Calculations on Ba₂H₃I (space group P3̄m1, No. 164) with r²SCAN yield a field gradient Vzz (Ba) of 5.91 ×10²¹ V/m², a field gradient's asymmetry (Ba) of 0.00, a quadrupole coupling size (Ba) of 33.7 MHz, a highest NQR line (Ba) of 16.9 MHz, a field gradient Vzz (I) of 6.27 ×10²¹ V/m² and a field gradient's asymmetry (I) of 0.00.
Calculations on Ga₉Co₄Ti₁₁ (space group Cmmm, No. 65) with r²SCAN yield a field gradient Vzz (Co) of 5.80 ×10²¹ V/m², a field gradient's asymmetry (Co) of 0.08, a quadrupole coupling size (Co) of 58.9 MHz and a highest NQR line (Co) of 12.6 MHz.
Calculations on NbPt14Zn (space group P4/mmm) with r²SCAN yield a field gradient Vzz (Nb) of -2.34 ×10²¹ V/m², a field gradient's asymmetry (Nb) of 0.00, a quadrupole coupling size (Nb) of 18.1 MHz, a highest NQR line (Nb) of 3.02 MHz, a field gradient Vzz (Zn) of -1.12 ×10²¹ V/m² and a field gradient's asymmetry (Zn) of 0.00.
Calculations on SnFeZnO₄ (space group P4₁22, No. 91) with r2SCAN+U yield a field gradient Vzz (Sn) of 2.81 ×10²¹ V/m² and a field gradient's asymmetry (Sn) of 0.53.